At the r2SCAN+U level, triclinic Sr4Sn3VO12 [P1, No. 1] shows a unit cell volume (Z = 2) of 516.0 Å³ and a volume per atom of 12.90 Å³.